DFT results

1. SiTe (Cmc21): HSE06+D3(BJ) unit cell volume (Z = 4) 211.8 Å³
2. Al2InLi3Y6 (Immm): DFT-PBEsol unit cell volume (Z = 2) 576.7 Å³
3. rock-salt ZnO (Fm-3m): r2SCAN+rVV10 unit cell volume 77.57 Å³, number of atoms in the cell 8
4. Cd2S3TeZn2 (P3m1): DFT (LDA) unit cell volume 183.4 Å³, number of atoms in the cell 8
5. MnAu2 (Immm): DFT-HSE06 unit cell volume 102.8 Å³, number of atoms in the cell 6
6. InO (I4/mmm): DFT-r2SCAN unit cell volume (Z = 4) 146.4 Å³
7. CN5Ta2W4 (P3m1): DFT-PBE unit cell volume (12 atoms) 126.5 Å³
8. Fe2GeO5 (I4_1/amd): DFT-r2SCAN unit cell volume (Z = 4) 384.3 Å³, volume per atom 12.01 Å³